With r²SCAN, we obtain for Au2PdMg8 [#12] a calculated band-gap energy of 0.00 eV.